DFT-r2SCAN gives Co5HP3Th (Cmcm, orthorhombic) a unit cell volume (Z = 4) of 474.0 Å³.
DFT-HSE06 gives PtCu2Al2 (Cm) a unit cell volume of 134.9 Å³ and a number of atoms in the cell of 10.
DFT-r2SCAN gives Mg2SrS3 (P-3m1) a unit cell volume (Z = 1) of 123.7 Å³.
DFT-PBEsol predicts that Tl2WBr6 (Fm-3m) has a unit cell volume (36 atoms) of 1039 Å³.
r²SCAN+rVV10 gives Sb4TeY5 (I4/m, tetragonal) a unit cell volume of 588.6 Å³ and a number of formula units Z of 2.
DFT-PBEsol gives CdZn4S4Te (R3m) a unit cell volume (hexagonal axes) of 657.6 Å³ and a number of formula units Z of 3.
DFT-r2SCAN predicts that Ge2Li2Pt (I41/amd, tetragonal) has a unit cell volume of 317.8 Å³ and a number of formula units Z of 4.
DFT-r2SCAN gives Ni4PrRu (Cmmm, orthorhombic) a unit cell volume (Z = 2) of 177.1 Å³.
DFT-r2SCAN gives β-CN2Sr a unit cell volume (hexagonal axes) of 206.3 Å³, a number of atoms in the cell of 12 and a volume per atom of 17.19 Å³.
r²SCAN+D3(BJ)-ATM predicts that AgAl2V (P4/mmm, tetragonal) has a unit cell volume of 59.87 Å³, a number of atoms in the cell of 4 and a volume per atom of 14.97 Å³.
DFT-HSE06 predicts that Ag8Cr (I4/mmm, tetragonal) has a unit cell volume (Z = 2) of 318.4 Å³ and a volume per atom of 17.69 Å³.
DFT-PBEsol predicts that Ge4NiPt2Zr (Pm, monoclinic) has a unit cell volume (Z = 1) of 131.7 Å³ and a volume per atom of 16.47 Å³.